* BiMgO(BO3) (space group Pnma): HSE06 (remark: without LO-TO splitting) highest zone-center phonon 1366 cm-1
* NiTa₂Si₂ (space group P4/mbm): r²SCAN magnetic moment 0.00 μB/atom
* C (space group Fd-3m), +0.8% uniaxial strain along [001]: PBE+D2 electron effective mass 0.40 m_e [experiment: unstrained C (diamond, Fd-3m): electron mass 0.386 m_e (single crystal, conductivity, time-resolved cyclotron resonance)]
* Pt₂Tc₄H (space group Cm): r²SCAN formation energy -0.13 eV/atom
* GeTe (space group P6₃/mmc): r2SCAN+D4 formation energy 0.02 eV/atom [experiment: GeTe (R3m): formation enthalpy -7.8 kcal/mol (298 K)]
* FeNiLa₂O₆ (space group Pmma): r2SCAN+U formation energy -2.65 eV/atom
* K2Au3In (space group Pmma): r²SCAN spin polarisation of the current, negative for the minority spin 0.0 %, lowest plasma frequency of any direction 2.21 eV, highest plasma frequency of any direction 2.31 eV, resistivity times mean free path 70.6 10⁻¹⁶ Ω m², resistivity times mean free path, along the best axis 65.1 10⁻¹⁶ Ω m², resistivity times mean free path, along the worst axis 82.0 10⁻¹⁶ Ω m²
* BiYF₆ (space group Amm2): r²SCAN hydrostatic piezoelectric coefficient 3.1 pC/N, least principal strain coefficient in a field along the polar axis -0.7 pC/N, largest piezoelectric shear coefficient 13.0 pC/N, largest coupling of a shear thickness vibration 1.7 %
* hexagonal La₂O₃: PBEsol lowest optical phonon at the zone centre (negative if imaginary) 103.9 cm⁻¹, mean lattice thermal conductivity at 300 K 4.104 W/(m K), lattice thermal conductivity across the c axis at 300 K 4.147 W/(m K), lattice thermal conductivity along the c axis at 300 K 4.016 W/(m K), mean lattice thermal conductivity at 300 K with a single isotope of each element 4.105 W/(m K)
* CuSbTe (space group Cmcm): rev-vdW-DF2 formation energy 0.02 eV/atom
* SnSiC₂ (space group P6̄m2): PBE0@PBE computed smallest direct gap 1.896 eV
* zincblende CdSe: r²SCAN energy relative to the wurtzite structure 0.07 meV/atom
* SnNiBaNa (space group Cmcm): r²SCAN volume 35.6 Å³/atom
* cubic perovskite GeTiO₃: GW (G0W0@PBE) computed band gap 3.23 eV
* TaMoCN (space group P4/mmm): PBEsol lowest optical phonon at the zone centre (negative if imaginary) -148.7 cm⁻¹
* MgCs₂H₄ (space group C2/m): r²SCAN computed least direct gap 4.13 eV